DFT results

| Compound | Space group | Method | Result |
|---|---|---|---|
| UReC2 | Pnma | DFT-r2SCAN | 44 component of the elastic stiffness tensor in Voigt notation 162 GPa; 55 component of the elastic stiffness tensor in Voigt notation 162 GPa; 66 component of the elastic stiffness tensor in Voigt notation 145 GPa |
| PdAu2Zn | P4/mmm, tetragonal | DFT-r2SCAN | 11 component of the elastic stiffness tensor in Voigt notation 208 GPa; 12 component of the elastic stiffness tensor in Voigt notation 129 GPa; 13 component of the elastic stiffness tensor in Voigt notation 135 GPa; 33 component of the elastic stiffness tensor in Voigt notation 204 GPa; 44 component of the elastic stiffness tensor in Voigt notation 71.4 GPa; 66 component of the elastic stiffness tensor in Voigt notation 52.2 GPa |
| Ta6NbW | Cmmm, orthorhombic | DFT-r2SCAN | 11 component of the elastic stiffness tensor in Voigt notation 292 GPa; 12 component of the elastic stiffness tensor in Voigt notation 167 GPa; 13 component of the elastic stiffness tensor in Voigt notation 168 GPa; 22 component of the elastic stiffness tensor in Voigt notation 298 GPa; 23 component of the elastic stiffness tensor in Voigt notation 168 GPa; 33 component of the elastic stiffness tensor in Voigt notation 296 GPa |
| ordered SrMg2.5Zn2.5 | Pmmm, orthorhombic | DFT-r2SCAN | 11 component of the elastic stiffness tensor in Voigt notation 103 GPa; 12 component of the elastic stiffness tensor in Voigt notation 23.1 GPa; 13 component of the elastic stiffness tensor in Voigt notation 19.9 GPa; 22 component of the elastic stiffness tensor in Voigt notation 75.7 GPa; 23 component of the elastic stiffness tensor in Voigt notation 21.0 GPa; 33 component of the elastic stiffness tensor in Voigt notation 75.3 GPa |